According to PET-MAD-S 1.6 (machine-learned potential), MgZn3STe3 in Amm2 has a cell volume of 436.6 Å³ and a number of formula units Z of 2.
According to PET-OMat-S (machine-learned potential), Y₃S₂ in R3̄m has a cell volume (hexagonal axes, 15 atoms) of 361.4 Å³ and a volume per atom of 24.09 Å³.
At the vdW-DF2 level, ferroelectric LiNbO3 in R3c shows a cell volume (hexagonal axes) of 342.7 Å³ and a number of atoms in the cell of 30.
According to DFT-r2SCAN, MgBe2Zn2Se5 in R3m has a cell volume (hexagonal axes) of 635.1 Å³ and a number of formula units Z of 3.
At the PET-OMat-S+D3(BJ) (machine-learned potential) level, SbGa₃Se₆ in P2₁/m shows a cell volume (Z = 2) of 485.7 Å³ and a volume per atom of 24.28 Å³.
At the MACE-MPA-0 (machine-learned potential) level, CsI (caesium iodide) in Fm3̄m shows a cell volume of 465.1 Å³ and a number of atoms in the cell of 8.
At the PET-OMAD-S (machine-learned potential) level, Ca₃SnSe₄ in Pm3̄m shows a cell volume (8 atoms) of 205.2 Å³.
According to DFT-r2SCAN, ice VIII (dihydrogen monoxide) has a cell volume (Z = 8) of 151.7 Å³.
According to DFT-PBEsol, NbVP2 in Imm2 has a cell volume of 115.0 Å³, a number of atoms in the cell of 8 and a volume per atom of 14.38 Å³.
At the PBE+D3(BJ) level, AsSb₃Se₃Te₃ in Cm shows a cell volume of 567.4 Å³ and a number of atoms in the cell of 20.
According to r2SCAN+rVV10, Ta3Ni in P4/mmm has a cell volume of 64.01 Å³ and a number of atoms in the cell of 4.
At the BLYP level, V2MoRu3Si3 in Amm2 shows a cell volume (Z = 2) of 262.3 Å³.
At the MACE-MPA-0 (machine-learned potential) level, Mg₂Pb₂SnS₅ in R3̄m shows a cell volume (hexagonal axes, 30 atoms) of 684.2 Å³.
According to r2SCAN+rVV10, LiLaSb2 in P4/nmm has a cell volume of 212.0 Å³, a number of formula units Z of 2 and a volume per atom of 26.50 Å³.
According to OFR2, Ta₄Mo in R3̄m has a cell volume (hexagonal axes) of 258.6 Å³ and a number of atoms in the cell of 15.
According to DFT-r2SCAN, Hf₄Zr₂C₃N₃ in Cm has a cell volume (24 atoms) of 294.0 Å³.
According to DFT-r2SCAN, Rb₄TlY₃O₈ in R3̄m has a cell volume (hexagonal axes, Z = 3) of 817.9 Å³ and a volume per atom of 17.04 Å³.
At the DFT-r2SCAN level, CaGeF₆ in R3̄ shows a cell volume (hexagonal axes) of 340.8 Å³ and a number of atoms in the cell of 24.
At the PET-MAD-S 1.6 (machine-learned potential) level, GaAl2Bi3 in P3m1 shows a cell volume (6 atoms) of 193.8 Å³.
At the DFT-r2SCAN level, ZrGa2Al in I-4m2 shows a cell volume (8 atoms) of 138.1 Å³.
At the r2SCAN+rVV10 level, CaSnS2 in P4/nmm shows a cell volume (8 atoms) of 189.9 Å³.
According to DFT-PBE, In₂PSb in R3̄m has a cell volume (hexagonal axes) of 298.2 Å³ and a number of formula units Z of 3.
At the DFT-r2SCAN level, LaAuGa3 in I4mm shows a cell volume (Z = 2) of 205.4 Å³.
At the PET-MAD-S 1.6 (machine-learned potential) level, Rb2BrCl in P4/mmm shows a cell volume of 132.1 Å³ and a number of formula units Z of 1.
According to DFT-PBEsol, Sc2InGaO6 in P-6m2 has a cell volume of 119.2 Å³ and a number of formula units Z of 1.
At the DFT-PBE level, cubic lanthanum aluminum oxide shows a cell volume of 55.28 Å³ and a number of atoms in the cell of 5.
At the DFT-PBEsol level, BaPbHfNbO6 in I-4m2 shows a cell volume (Z = 2) of 273.8 Å³.
According to WC, Pd₄SiGe₃ in Pm has a cell volume (8 atoms) of 126.6 Å³.
At the DFT-HSE06 level, CsMnTe₂ in I4̄m2 shows a cell volume (Z = 2) of 312.2 Å³.
According to MS1, Mg₃Se₂S in Pm has a cell volume (Z = 2) of 303.0 Å³.
At the DFT-r2SCAN level, LaWN₃ (lanthanum tungsten nitride) in Pna2₁ shows a cell volume (Z = 4) of 259.2 Å³.
According to DFT-PBE, NbSiAs in Cmcm has a cell volume of 212.9 Å³ and a number of formula units Z of 4.